- Ti5NbNi6 in Immm: GGA-PBEsol mean atomic volume 13 Å³ per atom
- YNi2Ge3 in I4/mmm: r²SCAN bulk modulus B_0 122 GPa
- Ca5LaCo6N6 in P21/m: r²SCAN magnetization M 0.0 μB per atom
- lithium hexatitanate in C2/m, titanium vacancy defect (Vac_Ti), 4i, frac. coords. 0.23 0 0.77, growth conditions minimizing the defect's E_form: r2SCAN with HSE06 band edges (remark: further charges may be stable) E_form (E_F at midgap) 3.86 eV
- In4Sn3O12 in P-1, interstitial silicon (Si_i): a hydrogen-like model (on r2SCAN's band mass) (remark: a hydrogen-like estimate) donor level below the CBM 0.01 eV, ionisation energy of the defect's deepest level with respect to the closer band edge 0.16 eV
- RbCdTlCl6 in P312: HSE density 3.443 g/cm^3, nearest-neighbor distance averaged over all atoms 2.690 Å, cell parameter a 6.838 Å, lattice constant c 7.326 Å, ⟨d⟩ from the Rb site to its 6 NNs 3.348 Å
- cubic CdS(110) grown on orthorhombic Sc2Te3(001): r2SCAN+rVV10 work of separation 0.94 J/m^2, shortest interfacial contact distance 2.70 Å, interfacial dipole 0.01 eV
- BaZr2F10 in C2/c: r²SCAN bulk modulus divided by modulus of rigidity 2.51, longitudinal wave velocity 3.78 km s⁻¹, transverse elastic wave velocity v_t 1.93 km s⁻¹, mean sound velocity v_m 2.16 km s⁻¹, Debye temp. 258 K, minimum lattice thermal conductivity κ_min 0.69 W/m·K
- TiWNi2Zn2 in P-3m1: AM05 DOS near E_F (about ±0.2 eV) 0.425 states/eV per atom
- BiIn2WO8 in Cmmm: r²SCAN plasma energy 2.87 eV, Fermi velocity v_F (rms) 5.84 ×10⁵ m/s, ρ_0λ product 35.8 ×10⁻¹⁶ Ω m², smallest principal plasma frequency 0.09 eV, maximum plasma frequency 3.57 eV, resistivity–mean free path product along the best axis 22.4 ×10⁻¹⁶ Ω m²
- La4C2Se in R-3m: r2SCAN+rVV10 reflectance at 450 nm 31 %, reflectance at 550 nm 44 %, reflectance at 633 nm 40 %, reflectance at 650 nm 40 %
- Ca2Mg5Pt3 in Cmc21: r²SCAN nearest-neighbour Mg–Pt distance 2.65 Å, nearest-neighbour Ca–Pt distance 2.91 Å
- La2CoAgGa in P21/m: r2SCAN + SOC spin magnetization 0.08 T
- Ca2ZnBiSb in Cmc21, at T = 300 K: r2SCAN+rVV10 median mean free path Λ of thermal energy carriers 20 nm, κ-weighted median phonon speed 1.8 km s⁻¹, median heat-carrier lifetime 9.4 ps
- Sb6O7(SO4)2 in Ccc2, (110) facet, top layer a half-occupied layer of O, then S (out of OS), O, O (out of OS), O, Sb, a half-occupied layer of O and Sb, from the bulk band edges: r²SCAN surface ionisation energy 8.4 eV
- In0.0625Al0.8125Ga0.125As0.9375Sb0.0625/GaAs heterojunction (substrate: GaAs(001)): HSE06 + SOC conduction-band edge of GaAs above that of In0.0625Al0.8125Ga0.125As0.9375Sb0.0625 -0.157 eV, valence-band edge of In0.0625Al0.8125Ga0.125As0.9375Sb0.0625 above that of GaAs -0.309 eV, theoretical E_g(In0.0625Al0.8125Ga0.125As0.9375Sb0.0625) 1.77 eV, theoretical E_g(GaAs) 1.30 eV